| Compound | Symmetry | System | Method | Remark | Result |
|---|---|---|---|---|---|
| ThCN | C2/m | electrons | HSE06 + SOC | - | absolute Seebeck coefficient S(T = 600 K) at doping level N = 1e+18 cm⁻³ -715 μV/K; absolute Seebeck coefficient S(T = 600 K) at doping level N = 1e+19 cm⁻³ -516 μV/K; absolute Seebeck coefficient S(T = 600 K) at doping level N = 1e+20 cm⁻³ -318 μV/K; absolute Seebeck coefficient S(T = 600 K) at doping level N = 1e+21 cm⁻³ -121 μV/K |
| MgPdCu | Cm | - | r2SCAN | - | formation energy per atom -0.40 eV/atom |
| tetragonal CdZn2STe2 | I-4m2 | uniaxial strain ε = -1.5% along [001] | PBEsol | without LO-TO splitting | highest-frequency Γ mode without LO–TO splitting 253 cm-1 |
| C13H11NO | P-1 | - | r2SCAN+rVV10 | - | average volume per atom 8.8 Å3/atom |